| formula | space group | system | method | remark | result |
|---|---|---|---|---|---|
| Si2TeSe3 | Cm, monoclinic | - | r²SCAN | signs depend on the cell's orientation | second-order NLO tensor element d33 4.07 pm/V; second-order NLO tensor element d11 3.72 pm/V; second-order NLO tensor element d32 2.27 pm/V; second-order NLO tensor element d13 1.81 pm/V; second-order NLO tensor element d31 0.43 pm/V; second-order NLO tensor element d12 -0.01 pm/V |
| HfZr4Rh | C2/m | - | r²SCAN | - | Fermi-level DOS including spin-orbit effects 0.85 per eV per atom; atomisation energy per atom including spin-orbit effects 5.86 eV atom⁻¹ |
| BaCuGa | P4/nmm, tetragonal | - | r²SCAN | doubtful: it relaxed to a cell whose proportions differ from the given one's by over 8% | formation energy from the elements -0.27 eV atom⁻¹ |
| TaSiGe2 | P-4m2, tetragonal | - | LDA | - | near-Fermi-level density of states (DOS, window half-width ≈ 0.4 eV) 0.740 states/eV per atom |
| Ta3W4Cr | P4/mmm | (110) surface, 6.7 Å film | GGA-PBEsol | - | E_vac − E_F 4.83 eV |
| In3AsTeSe2 | Cm, monoclinic | - | r2SCAN+rVV10 | - | bulk modulus B_0 32 GPa |
| ZrSnS2Se2 | C2/m, monoclinic | - | r2SCAN+D3(BJ) | - | a-axis lattice constant 25.03 Å; b-axis length 3.728 Å; unit-cell parameter c 6.560 Å |
| GdLuV2O8 | I-4m2, tetragonal | - | r²SCAN | - | minimum vanadium–oxygen bond distance d_min 1.70 Å; minimum lutetium–oxygen bond distance d_min 2.28 Å; minimum gadolinium–oxygen bond distance d_min 2.31 Å |
| AlB2-type niobium diboride | P6/mmm, hexagonal | temperature: 300 K | r²SCAN | - | cutoff frequency for 50% of the phonon heat transport 150 cm^-1; cutoff frequency for 90% of the phonon heat transport 206 cm^-1 |
| Ca2VO3 | Immm | +1.6% uniaxial strain along [010] | HISS | - | largest local magnetic moment (spin contribution) 2.461 μ_B; total energy per atom referenced to zero strain 2.428 meV/atom; uniaxial stress σ (positive in tension) 3.847 GPa |
| NbTe2 (niobium(IV) telluride) | C2/m, monoclinic | - | r2SCAN+rVV10 | - | exfoliation energy (E_exf) 28.5 meV Å⁻²; exfoliation energy 113 meV/atom; monolayer DOS at E_F 0.53 per eV per atom; monolayer work function 4.98 eV; overall nucleus-to-nucleus thickness of the 2D sheet 4.08 Å |
| Sr2PN3 | Cmcm, orthorhombic | - | r²SCAN | - | calculated VBM–CBM gap 2.07 eV |
| SrZn2P2 | P-3m1 | electrons | r2SCAN+SOC | The undoped crystal's own electrons and holes change the coefficient by 10 μV/K or more up to 10¹⁸ per cm³ at 900 K, and the second set's often at heavier doping and lower temperature too. Those values hang on the gap, and on giving electrons and holes the same relaxation time. r2SCAN usually makes a gap too narrow. HSE06 gives these bands a gap of 1.45 eV | thermoelectric power (TEP) at 900 K with doping of 1e+18 per cubic centimetre -662 μV/K; thermoelectric power (TEP) at 900 K with doping of 1e+19 per cubic centimetre -486 μV/K; thermoelectric power (TEP) at 900 K with doping of 1e+20 per cubic centimetre -291 μV/K; thermoelectric power (TEP) at 900 K with doping of 1e+21 per cubic centimetre -119 μV/K |
| Au2ZrAl | P4/mmm, tetragonal | same cell size and shape as Au2AgAl | HSE | - | calculated VBM–CBM gap 0.00 eV |
| Ti2TaNi2Al5 | P4/mbm | - | r²SCAN | - | ρ × λ (worst axis) 19.0 ×10⁻¹⁶ Ω m² |
| Cs2CaMgMn2Bi4 | P42/mcm, tetragonal | - | r²SCAN | - | largest atom-resolved magnetic moment 4.43 μ_B; net magnetization 0.26 T; absolute DOS spin polarization at E_F 96 %; energetic preference for ferromagnetism over the lowest-lying alternative ordering 35 meV per magnetic atom |
| Cd2ZnTe2Se | Cmc21, orthorhombic | Cl interstitial | r2SCAN+rVV10 | with the framework broken | E_bind (single Cl interstitial) -0.42 eV |
| Cu2MgSiTe4 | Pmn21 | - | HSE | - | calculated direct band gap 1.74 eV |
| In2SiO | I-42d, tetragonal | - | GGA-PBEsol | - | lowest optical-branch frequency at the BZ center (negative for an imaginary mode) 54.48 cm^-1 |
| Os(0001) on Sr-ended SrHfO3(101) (orthorhombic perovskite structure) | - | - | r2SCAN+rVV10 | this method failed a lab check: a work of adhesion's change between two substrates | work of separation 0.96 J m⁻²; work of adhesion W_ad (at most 2γ_metal) 0.96 J m⁻²; Young contact angle θ_Y 137 ° |
| BaIn2Se4 | Cccm, orthorhombic | - | r2SCAN+rVV10 | - | formation energy from the elements -1.25 eV atom⁻¹ |
| K2TcO2F4 | C2/m | - | r²SCAN | - | energy above the convex hull 47 meV/atom; cohesion energy 4.33 eV atom⁻¹; volumetric mass density 3.54 g/cm3 |
| Ni2Ir | Cmcm, orthorhombic | - | r2SCAN+SOC | - | MCA constant 14.8 MJ/m³; MAE 1.7 meV per magnetic atom; anisotropy field B_a 58 T; magnetic hardness parameter κ 6.74; theoretical maximum energy product 81 kJ/m³; magnetic polarization J (spin only) 0.64 T |
| PbZnTe2 | P3m1, trigonal | - | r2SCAN+rVV10 | - | lowest optical-branch frequency at the BZ center (negative for an imaginary mode) 16.30 cm^-1 |